DFT results

When trigonal Fe3Co4Ge2 [P-3m1, trigonal] is calculated with r²SCAN, the imaginary dielectric function ε_2(633 nm) is 24.

When cubic FeCoGaSi [F-43m, cubic] is calculated with r²SCAN, the real part of the dielectric constant at a wavelength of 633 nm is 1.9 and the imaginary dielectric function ε_2(633 nm) is 20.

We ran r2SCAN+rVV10 on orthorhombic Cs2HgBr [Cmcm, orthorhombic] and found that its real part of the dielectric constant at a wavelength of 633 nm is 1.3 and its imaginary dielectric function ε_2(633 nm) is 2.3.

When Cu3Al [R-3m] is calculated with r²SCAN, the real part of the dielectric constant at a wavelength of 633 nm is -10 and the imaginary dielectric function ε_2(633 nm) is 5.2.

When orthorhombic Sr2Al3Ge [Pmm2, orthorhombic] is calculated with r²SCAN, the real part of the dielectric constant at a wavelength of 633 nm is 12 and the imaginary dielectric function ε_2(633 nm) is 19.

We ran r²SCAN on hexagonal Sc4AuGeC2 [P-6m2, hexagonal] and found that its real part of the dielectric constant at a wavelength of 633 nm is 6.3 and its imaginary dielectric function ε_2(633 nm) is 24.

We ran r2SCAN+rVV10 on monoclinic SrPdZrTe3 [P21/m, monoclinic] and found that its real part of the dielectric constant at a wavelength of 633 nm is 13 and its imaginary dielectric function ε_2(633 nm) is 10.

We ran r²SCAN on cubic Li2CdPb [Fm-3m, cubic] and found that its real part of the dielectric constant at a wavelength of 633 nm is -30 and its imaginary dielectric function ε_2(633 nm) is 29.

When hexagonal erbium metal (Er) [P63/mmc, hexagonal] is calculated with r²SCAN, the real part of the dielectric constant at a wavelength of 633 nm is 2.1 and the imaginary dielectric function ε_2(633 nm) is 18.

When tetragonal Sc2Bi [P4/nmm, tetragonal] is calculated with r²SCAN, the real part of the dielectric constant at a wavelength of 633 nm is 3.2 and the imaginary dielectric function ε_2(633 nm) is 11.

We ran r²SCAN on tetragonal LaAg4 [I4/mmm, tetragonal] and found that its real part of the dielectric constant at a wavelength of 633 nm is -12 and its imaginary dielectric function ε_2(633 nm) is 10.

We ran r2SCAN+rVV10 on monoclinic La4As2N2Se [C2/m, monoclinic] and found that its real part of the dielectric constant at a wavelength of 633 nm is 10 and its imaginary dielectric function ε_2(633 nm) is 2.8.

We ran r2SCAN+rVV10 on tetragonal La2SnAs4 [P-4m2, tetragonal] and found that its real part of the dielectric constant at a wavelength of 633 nm is 5.4 and its imaginary dielectric function ε_2(633 nm) is 7.7.

When rhombohedral Zn2Ga6Al3 [R-3m, rhombohedral] is calculated with r²SCAN, the real part of the dielectric constant at a wavelength of 633 nm is -57 and the imaginary dielectric function ε_2(633 nm) is 24.

When Ta4MoIr5 [P4/mmm] is calculated with r²SCAN, the real part of the dielectric constant at a wavelength of 633 nm is 12 and the imaginary dielectric function ε_2(633 nm) is 19.

When monoclinic Ag4Al7 [Cm, monoclinic] is calculated with r²SCAN, the real part of the dielectric constant at a wavelength of 633 nm is -24 and the imaginary dielectric function ε_2(633 nm) is 22.